Calculated properties

r²SCAN+U predicts that Sr$_{2}$MnMoO$_{6}$ (#87) has an electron occupation of the 3d subshell per manganese atom of 5.1, an occupied Mn 3d band center relative to the valence band maximum of -2.64 eV, an electron occupation of the 4d subshell per molybdenum atom of 3.3, an occupied Mo 4d band center relative to the valence band maximum of -5.86 eV, an electron occupation of the 2p subshell per oxygen atom of 5.1 and an occupied O 2p band center relative to the valence band maximum of -3.81 eV.
r2SCAN predicts that Sr$_{2}$Pt$_{3}$CuGe$_{4}$ (#115) has a mean Sr Bader volume of 17.7 Å^3, a mean Pt Bader volume of 24.7 Å^3, a mean Cu Bader volume of 15.7 Å^3 and a mean Ge Bader volume of 17.4 Å^3.
r²SCAN+rVV10 with HSE06 band edges predicts that SrFI/SiH bilayer (remark: this method failed a lab check: barrier for holes) has a barrier height for holes going from SiH to SrFI of 1.65 eV.
r²SCAN + SOC predicts that mobile electrons in SrAlSi$_{5}$O$_{2}$N$_{7}$ (#1) has a peak thermoelectric power factor per relaxation time at 300 K of 2.8 ×10¹⁰ W/(m K² s), a peak thermoelectric power factor per relaxation time at 600 K of 7.7 ×10¹⁰ W/(m K² s) and a peak thermoelectric power factor per relaxation time at 900 K of 14 ×10¹⁰ W/(m K² s).
r²SCAN+rVV10 predicts that C$_{16}$H$_{13}$IN$_{2}$O (#2) has a [110] hole mass of 5.0 m₀ and a hole mass m$_{h}$ at 4 degrees from [1−10] of 12 m₀.
r2SCAN gives Zr$_{10}$Ir$_{3}$Pt$_{3}$ (#189) a free-carrier plasma energy without interband screening of 2.94 eV, a minimum principal-axis bare plasma energy ħω_p,min of 2.16 eV, a lowest bulk plasmon energy of 14.22 eV, an absorptance averaged over the solar spectrum in the opaque limit of 42 %, a VLT (10 nm film) of 20 % and a spectral width of the hyperbolic regime of 0.00 eV.
r2SCAN gives SnMo$_{6}$Se$_{8}$ Chevrel phase an unscreened plasma frequency of 1.26 eV, an rms Fermi velocity ⟨v_F²⟩^(1/2) of 1.81 ×10⁵ m/s, a resistivity–mean free path product (ρλ) of 60.4 ×10⁻¹⁶ Ω m², a ħω_p,min of 1.17 eV, an ω$_{p}$,max of 1.42 eV and a product of resistivity and electron mean free path along the most favourable axis of 49.7 ×10⁻¹⁶ Ω m².
HSE06 gives a (001) slab of barium chromate(VI) (#63) (15.9 Å thick film) a VBM depth below vacuum of 7.91 eV.
r²SCAN+rVV10 predicts that Ta$_{3}$Te$_{2}$ (#139) has a heat of formation of -0.29 eV/atom.
r2SCAN gives antiperovskite Sc$_{3}$InN (#221) an ε$_{misfit}$ on AlN(0001) (best match with symmetry retained) of 1.4 %, a minimal coincident interface area (MCIA) with AlN(0001) at 2% tolerance of 33 Å², an epitaxial strain on AlN(0001) (best simple symmetry-preserving lattice match) of 1.4 % and an ε$_{misfit}$ on AlN(0001) (best simple lattice match) of 1.4 %.
r²SCAN+rVV10 with HSE06 band edges gives a vanadium-for-zinc substitution in HgZn$_{2}$Se$_{3}$ (#9) (position 4a, x/a = 0.0, y/b = 0.42, z/c = 0.0) (remark: further charges may be stable) a number of unpaired spins in charge state +1 of 2 and a number of unpaired spins in charge state 0 of 3.
HSE06 gives CuGa$_{3}$As$_{2}$Se$_{2}$ (#115) an aa component of the lattice thermal conductivity tensor at 300 K (phonon Boltzmann equation, DFT-HSE06) of 11.48 W m-1 K-1, a lattice thermal conductivity along the b axis at 300 K from the Boltzmann transport equation with HSE06 of 11.48 W m-1 K-1, a lattice thermal conductivity along the c axis at 300 K (BTE, HSE06) of 6.10 W m-1 K-1, a Λ$_{50}$ at 300 K (phonon BTE, HSE06) of 145.4 nm, a mean lattice contribution to the thermal conductivity at 300 K with all elements monoisotopic (Boltzmann equation, HSE06) of 9.81 W m-1 K-1 and a proportion of heat-carrying phonon scattering due to 4-phonon interactions at 300 K (Peierls-Boltzmann equation, HSE06 hybrid functional) of 13.0 %.
r2SCAN predicts that Pd2ScO4 (I41/a) has an optical absorption per unit volume of a small spherical particle in water between 400 and 700 nm of 6.8 μm²/μm³ and an optical absorption per unit volume of a small spherical particle in water between 700 and 1350 nm of 13 μm²/μm³.
r2SCAN gives Ti$_{3}$TaN (#221) an average Ti Bader charge of 1.14 e, an average Ta Bader charge of -1.47 e and an average N Bader charge of -1.94 e.
r2SCAN predicts that Bi$_{2}$PdO$_{4}$ (#108) has a VLT (10 nm film) of 70 %, a spectral width of the hyperbolic regime of 0.06 eV and an average interband contribution to Im(ε) in the 800–2500 nm range of 1.1.
r²SCAN+U gives Be$_{3}$Mn$_{4}$Ge$_{3}$O$_{12}$S (#218) an E(VB) − E(VB−1) in the spin channel of the valence-band maximum of 0.00 eV.
r²SCAN+rVV10 gives K2MgTiO4 (Pca21) a crystal density of 2.83 g/cm^3, a decomposition energy (negative if stable) of 45 meV atom⁻¹ and an E$_{coh}$ per atom of 5.23 eV/atom.
r²SCAN+rVV10 with HSE06 band edges predicts that R-3m NaHoS2(0001) on R-3m YOF(0001) (remark: 4f levels left out) has a barrier height for holes going from NaHoS$_{2}$ to YOF of 3.34 eV and a barrier height for electrons going from YOF to NaHoS$_{2}$ of -0.20 eV.
r2SCAN predicts that ThMn12-type titanium dodecaberyllide has an electron count per formula unit in the interstitial region of 12.44.
r2SCAN predicts that K$_{2}$AgP (#63) has a shear modulus of 13 GPa and a Young modulus of 33 GPa.
r2SCAN gives LaMnCo$_{2}$ (#166) a crystal density of 6.564 g/cm^3, an average nearest-neighbor distance of 2.538 Å, an a of 4.246 Å, a c of 15.15 Å and a mean bond length between the Mn site and its 6 nearest neighbours of 2.463 Å.
r2SCAN gives V$_{2}$MnNi$_{9}$ (#123) an ε$_{2}$^inter(3 eV) of 18 and an ε$_{2}$^inter(5 eV) of 6.2.
r²SCAN+U gives Mg$_{6}$CoMnO$_{8}$ (#123) an electron effective mass m$_{n}$* (density of states) of 17 m₀, a CB effective density of states at 300 K of 1.7e+21 cm⁻³, an energy difference from the first conduction band to the next with the same spin of 0.49 eV, a hole effective mass of 2.3 m₀, a hole density-of-states effective mass of 5.9 m₀ and a N$_{V}$ (300 K) of 3.6e+20 cm⁻³.
r2SCAN gives Sc$_{6}$Bi$_{2}$As (#189) a magnitude of e²qQ/h at the As site of 56.4 MHz and a frequency of the uppermost As NQR line of 28.2 MHz.
r²SCAN with HSE06 band edges gives the chromium interstitial (Cr$_{i}$) in tetragonal lead(II) titanate (remark: further charges may be stable) an E$_{ZPL}$ (electron capture, initial charge +3) of 2.21 eV, a reorganization energy for electron capture by the q = +3 defect of 0.53 eV, a mean phonon energy E$_{ph}$ for capture of an electron by the +3 charge state of 70 meV, a lower limit on the Huang–Rhys factor for electron capture by a center of charge +3 of 7.6, a classical nonradiative multiphonon (NMP) barrier for electron capture in charge state +3 of 1.33 eV and a free-to-bound emission peak (radiative electron capture, initial q = +3) of 1.68 eV.
r²SCAN+U and HSE06 predicts that TlMnF$_{4}$ (#15) has a maximum polar LO phonon wavenumber of 674 cm^-1.
r2SCAN gives Na$_{2}$MgAlF$_{7}$ weberite a bulk elastic modulus of 72 GPa.
r²SCAN+rVV10 predicts that MnSn$_{4}$Te$_{5}$ (#79) (absolute temperature 300 K) has a frequency at which the normalised accumulated lattice thermal conductivity for 100 nm crystallites reaches 50% of 44 cm^-1 and a frequency at which the normalised accumulated lattice thermal conductivity for 100 nm crystallites reaches 90% of 98 cm^-1.
r²SCAN+rVV10 predicts that AgNbO(SeO3)2 (Cmcm) has a NN Se–O separation of 1.67 Å, a NN Nb–O separation of 1.93 Å and a NN Ag–O separation of 2.42 Å.
r2SCAN gives ZnTaNbO$_{6}$ (#163) a magnitude of e²qQ/h at the Ta site of 1119 MHz, a frequency of the uppermost Ta NQR line of 240 MHz, a principal EFG component V$_{zz}$ at the Nb site of 5.44 ×10²¹ V/m², a niobium electric field gradient (EFG) asymmetry parameter of 0.00, a magnitude of e²qQ/h at the Nb site of 42.1 MHz and a frequency of the uppermost Nb NQR line of 7.02 MHz.
r²SCAN + SOC gives TaB (Cmcm) (remark: The undoped crystal's own electrons and holes change the coefficient by 10 μV/K or more up to 10²¹ per cm³ at 300 K, up to 10²¹ at 600 K and up to 10²¹ at 900 K, and the second set's often at heavier doping and lower temperature too. Those values, of which some even have their sign reversed, hang on the overlap, and on giving electrons and holes the same relaxation time. r2SCAN can close a real gap. HSE06 gives these bands no gap) an undoped Seebeck coefficient at 300 K in the density-of-states scattering model of -2 μV/K, an undoped Seebeck coefficient at 600 K in the density-of-states scattering model of -3 μV/K and an undoped Seebeck coefficient at 900 K in the density-of-states scattering model of -4 μV/K.
r²SCAN+SOC gives NaScCdH6 (P-6) a heat of formation of -0.23 eV/atom.